Crystal, Symmetry, Method, Remark, Result
tetragonal Zr3In2Zn, P4/mmm, r²SCAN+SOC, -, conventional cell volume (6 atoms) 124.3 Å³
trigonal RbZnCoH6, P312, SevenNet-0+D3(BJ) (machine-learned potential), doubtful: it relaxed to a cell whose proportions differ from the given one's by over 8%, conventional cell volume 93.39 Å³; number of formula units Z 1
tetragonal Zr2AuIn2, P-4m2, r²SCAN, -, unit cell volume 544.8 Å³; number of formula units Z 5
Ti4Co, I4/m, GGA-PBEsol, -, cell volume 147.7 Å³; number of atoms in the cell 10
orthorhombic MoMnB3, Cmcm, r²SCAN, -, cell volume (20 atoms) 179.0 Å³; volume per atom 8.950 Å³
Hf2ZrTiS8, P2/m, PBE+D3(BJ), -, volume of the unit cell 248.9 Å³; number of atoms in the cell 12
trigonal TaTiN, P31m, r²SCAN, -, cell volume V 114.2 Å³; number of formula units Z 3
hexagonal Hf4SiC2Sb, P-6m2, r²SCAN, -, unit cell volume (8 atoms) 130.8 Å³
AgInSeS, I212121, PET-MAD-S 1.6+D3(BJ) (machine-learned potential), -, volume of the conventional unit cell 410.0 Å³; number of atoms in the cell 16; volume per atom 25.62 Å³
Nb3Ti4Mo, P4/mmm, GGA-PBEsol, -, volume of the conventional unit cell 131.5 Å³; number of atoms in the cell 8
trigonal Ga6PAs5, P3m1, SevenNet-l3i5 (machine-learned potential), -, cell volume V 278.7 Å³; number of formula units Z 1
monoclinic C28H16N2, C2/c, r²SCAN+D3(BJ), -, cell volume V 1830 Å³; number of atoms in the cell 184
tetragonal CuInSn, P4/nmm, r²SCAN, -, volume of the unit cell 128.7 Å³; number of atoms in the cell 6; volume per atom 21.45 Å³
triclinic Cu2TlAlS3Se, P1, GGA-PBEsol, -, cell volume 164.7 Å³; number of atoms in the cell 8
MnZn2, Fd-3m, GGA-PBE, -, volume of the unit cell (24 atoms) 346.8 Å³
cubic NbO2, Fm-3m, vdW-DF2, -, volume of the conventional unit cell (Z = 4) 133.0 Å³